Calculated properties

Calculations on YZnPO (space group #166) with r2SCAN yield a vibrational entropy (50 K) of 7.2 J/(mol K), a vibrational entropy (100 K) of 28.4 J/(mol K), a vibrational entropy (200 K) of 70.4 J/(mol K), a vibrational entropy (298 K) of 103.2 J/(mol K), a vibrational entropy (600 K) of 167.6 J/(mol K) and a vibrational entropy (1000 K) of 217.6 J/(mol K).
With r2SCAN, we obtain for Sm$_5$Ru$_{19}$P$_{12}$ (space group #189) an energy above hull of 0.0 meV/atom, a states at Fermi level of 0.44 per eV per atom, an unenhanced Sommerfeld coefficient of 37.1 mJ/(mol K²) and a density of 9.37 g/cm³.